Calculated properties

| Crystal | Space group | Theory | Remark | Result |
|---|---|---|---|---|
| K₃Au₂ | P3̄m1 | PBE | - | magnetic moment 0.00 μB/formula unit |
| UCu₂P₂ | P3̄m1 | r²SCAN | - | net magnetisation per formula unit 0.00 Bohr magnetons |
| Mg₃In₂N₄ | C2 | r²SCAN | - | total spin moment 0.00 μB/formula unit |
| TiP | I41md | PBEsol | - | net magnetic moment 0.32 μB/formula unit |
| palladium monoselenide | P4₂/m | r2SCAN+rVV10 | - | total magnetic moment 0.00 μB/formula unit |
| NaV₂O₄ | Cmcm | r²SCAN | - | magnetic moment per formula unit 0.00 μB |
| Ca₅YIr₂ | P2/c | r²SCAN | - | magnetic moment 0.00 μB/formula unit |
| Mn₂RhPd₉ | P4/mmm | r²SCAN | - | net moment per formula unit 12.53 μB |
| TiFe₃CoAu | R3m | TM | doubtful; another spin order may be lower | net magnetic moment 7.35 μB/formula unit |
| KLaSe3 | Pmmn | r2SCAN+rVV10 | - | net moment 0.00 μB/formula unit |
| Na₂N | Fmm2 | rev-vdW-DF2 | - | magnetic moment 0.00 μB per formula unit |
| CsCo₂H₄ | F4̄3m | r²SCAN | - | net magnetic moment 0.00 μB per formula unit |
| tetradymite Bi₁₄Te₁₃S₈ | - | HSE06+D3 | - | net moment per formula unit 0.00 μB |
| Sr4Pt5 | Cmce | r²SCAN | - | net magnetic moment 0.00 μB/formula unit |
| MgMnCu₄Si₂S₈ | Pm | r²SCAN | another spin order may be lower | total spin moment 5.00 μB/formula unit |
| Ba₂₃SnMo₈O₄₈ | P1 | r2SCANh | - | total magnetic moment 0.00 μB/formula unit |